Calculated properties

## orthorhombic Co2C (Pnnm)
PBE results
unit cell volume (Z = 2): 54.81 Å³
volume per atom: 9.134 Å³

## trigonal BaIrAlO6 (P-31c)
SevenNet-l3i5 (machine-learned potential) results
conventional cell volume: 264.9 Å³
number of formula units Z: 2

## cubic Tb3Fe5O12 (Ia-3d)
vdW-DF-cx results
unit cell volume (160 atoms): 1864 Å³
volume per atom: 11.65 Å³

## cubic Nb3Ni4Sb4 (P-43m)
r2SCAN results
cell volume (11 atoms): 208.8 Å³

## Nb2AlC MAX phase (P6_3/mmc)
r2SCAN results
unit cell volume (8 atoms): 116.3 Å³

## rhombohedral Ni4Al3Si (R3)
r2SCAN results
cell volume V (hexagonal axes, 24 atoms): 280.8 Å³

## ceria (CeO2)
PET-OMat-S (machine-learned potential) results
conventional cell volume: 163.1 Å³
number of formula units Z: 4

## TaWO4 (Cmmm)
PBE results
conventional cell volume: 137.6 Å³
number of formula units Z: 2

## monoclinic Sc3Se2Te2 (C2/m)
PBEsol results
volume of the unit cell (14 atoms): 346.5 Å³

## B2 AuZn (Pm-3m)
revTPSS results
unit cell volume: 30.23 Å³
number of atoms in the cell: 2
volume per atom: 15.12 Å³

## trigonal TiSnPtS6 (P3m1)
HSE06+D3(BJ) results
cell volume V: 173.0 Å³
number of formula units Z: 1

## rhombohedral Y8SiTe4Se3 (R-3m)
r2SCAN+rVV10 results
unit cell volume (hexagonal axes, Z = 3): 1272 Å³